Formula; Symmetry; Functional; Result
Fe2Rb3S4; #62; r2SCAN+rVV10; "Rb RMS displacement per axis at 298 K 0.144 Å; Fe RMS displacement per axis at 298 K 0.111 Å; S RMS displacement per axis at 298 K 0.124 Å"
AlRb6Sb3; #11; r2SCAN+rVV10; "Rb RMS displacement per axis at 298 K 0.184 Å; Al RMS displacement per axis at 298 K 0.134 Å; Sb RMS displacement per axis at 298 K 0.152 Å"
LaMn4Al8; I4/mmm; r²SCAN; "La RMS displacement per axis at 298 K 0.070 Å; Mn RMS displacement per axis at 298 K 0.069 Å; Al RMS displacement per axis at 298 K 0.081 Å"
Fe5CuO8; #216; r2SCAN+U; "Cu RMS displacement per axis at 298 K 0.091 Å; Fe RMS displacement per axis at 298 K 0.071 Å; O RMS displacement per axis at 298 K 0.074 Å"
NaEr(PO4)F; C2/m; r²SCAN; "Na RMS displacement per axis at 298 K 0.144 Å; Er RMS displacement per axis at 298 K 0.063 Å; P RMS displacement per axis at 298 K 0.063 Å; O RMS displacement per axis at 298 K 0.094 Å; F RMS displacement per axis at 298 K 0.099 Å"
RhCdF6; #148; r²SCAN; "Cd RMS displacement per axis at 298 K 0.131 Å; Rh RMS displacement per axis at 298 K 0.107 Å; F RMS displacement per axis at 298 K 0.152 Å"
AgGeF5; #15; r²SCAN; "Ag RMS displacement per axis at 298 K 0.140 Å; Ge RMS displacement per axis at 298 K 0.111 Å; F RMS displacement per axis at 298 K 0.150 Å"
alpha-Cu2BaS2; -; r²SCAN; "Ba RMS displacement per axis at 298 K 0.093 Å; Cu RMS displacement per axis at 298 K 0.126 Å; S RMS displacement per axis at 298 K 0.089 Å"
yttrium oxyfluoride (YOF); #62; r²SCAN; "Y RMS displacement per axis at 298 K 0.063 Å; O RMS displacement per axis at 298 K 0.073 Å; F RMS displacement per axis at 298 K 0.085 Å"
InMg2AgSe4; #121; r2SCAN+rVV10; "Ag RMS displacement per axis at 298 K 0.179 Å; Mg RMS displacement per axis at 298 K 0.134 Å; In RMS displacement per axis at 298 K 0.125 Å; Se RMS displacement per axis at 298 K 0.126 Å"
perovskite GaYO3; -; r²SCAN; "Y RMS displacement per axis at 298 K 0.065 Å; Ga RMS displacement per axis at 298 K 0.059 Å; O RMS displacement per axis at 298 K 0.072 Å"
BiNiLa; #216; r²SCAN; "La RMS displacement per axis at 298 K 0.081 Å; Ni RMS displacement per axis at 298 K 0.120 Å; Bi RMS displacement per axis at 298 K 0.083 Å"